Calculated properties

Cu2InGaTe4 in I-4 | GGA-PBEsol | volume of the conventional unit cell: 451.1 Å³ | number of atoms in the cell: 16 | volume per atom: 28.19 Å³
LiGaAsCl in I212121 | PET-MAD-S 1.6 (machine-learned potential) | volume of the conventional unit cell (16 atoms): 363.9 Å³
AuRhS2 in C2/m | r²SCAN | unit cell volume: 441.6 Å³ | number of formula units Z: 6
Pt4GeV in P-6m2 | GGA-PBEsol | volume of the unit cell (Z = 1): 88.85 Å³ | volume per atom: 14.81 Å³
Ni2BiSbAs2 in P21 | PET-OMat-S (machine-learned potential) | unit cell volume (Z = 2): 228.6 Å³ | volume per atom: 19.05 Å³
LiGaS2 in P-4m2 | GGA-PBEsol | unit cell volume: 77.73 Å³ | number of atoms in the cell: 4
HfNbV4 in F-43m | r²SCAN+D3(BJ)-ATM | unit cell volume (Z = 4): 369.8 Å³
NbWSSe3 in P3m1 | GFN1-xTB (tight binding) | unit-cell volume: 106.9 Å³ | number of atoms in the cell: 6 | volume per atom: 17.82 Å³
Sr2HgGe in Pm-3m | GGA-PBEsol | unit cell volume (Z = 4): 460.6 Å³
K2SrPbSn2O7 in P3 | LAK | cell volume: 267.9 Å³ | number of atoms in the cell: 13
CuTiF6 in P-1 | GGA-PBE | cell volume: 113.9 Å³ | number of atoms in the cell: 8 | volume per atom: 14.24 Å³
Ga5AlP3As3 in Cm | GGA-PBEsol | unit-cell volume (24 atoms): 513.4 Å³ | volume per atom: 21.39 Å³
CuPt-ordered In2PAs in R3m | HSE06 | volume of the unit cell (hexagonal axes): 324.7 Å³ | number of atoms in the cell: 12
LaSbS3 in Pnma | r²SCAN+rVV10 | volume of the unit cell: 503.8 Å³ | number of formula units Z: 4
Sn3Pb3C4Ge2 in Cm | GGA-PBEsol | conventional cell volume (24 atoms): 499.2 Å³
U2RuC2 in I4/mmm | r²SCAN | volume of the unit cell: 148.9 Å³ | number of atoms in the cell: 10 | volume per atom: 14.89 Å³
PdSeF in P42/mmc | r²SCAN+rVV10 | conventional cell volume (12 atoms): 238.1 Å³ | volume per atom: 19.84 Å³
CuAg6Bi2 in P-62m | r²SCAN | volume of the unit cell: 183.0 Å³ | number of formula units Z: 1
Al4P3As in Pmm2 | GFN1-xTB (tight binding) | unit cell volume (8 atoms): 171.5 Å³
Sr2PbTiO6 in P4mm | GGA-PBEsol | cell volume V (10 atoms): 140.9 Å³ | volume per atom: 14.09 Å³
YZn3Al2 in P6/mmm | BEEF-vdW | volume of the unit cell (Z = 1): 108.0 Å³ | volume per atom: 18.01 Å³
ScTiCu2 in P4/mmm | GGA-PBEsol | unit cell volume (Z = 1): 61.17 Å³
NaCe3GeS7 in P63 | r²SCAN | unit-cell volume: 544.8 Å³ | number of atoms in the cell: 24 | volume per atom: 22.70 Å³
CrB-type ZrAl in Cmcm | r²SCAN | volume of the unit cell: 157.0 Å³ | number of atoms in the cell: 8 | volume per atom: 19.62 Å³
ScAlN2 in I41/amd | PET-OMat-S (machine-learned potential) | unit cell volume: 162.3 Å³ | number of formula units Z: 4 | volume per atom: 10.15 Å³
AlBNP in Pmm2 | PET-OMat-S (machine-learned potential) (remark: doubtful: it relaxed to a cell whose proportions differ from the given one's by over 8%) | unit-cell volume (4 atoms): 45.45 Å³
RhGa3 in P42/mnm | BLYP | unit cell volume: 308.3 Å³ | number of atoms in the cell: 16 | volume per atom: 19.27 Å³
Mn2HgTe3 in Imm2 | PET-OMat-S (machine-learned potential) (remark: not the ground state) | unit cell volume: 400.8 Å³ | number of formula units Z: 2
RbYTlInI6 in R3 | MS-PBEl | unit-cell volume (hexagonal axes): 1559 Å³ | number of atoms in the cell: 30
Ni3C in P6322 | r²SCAN | volume of the conventional unit cell (8 atoms): 76.41 Å³ | volume per atom: 9.551 Å³
Mg6CuGa2 in P-62m | r²SCAN | unit cell volume (9 atoms): 170.3 Å³
LaPdCu2 in Pmma | r²SCAN+rVV10 | volume of the unit cell: 142.4 Å³ | number of atoms in the cell: 8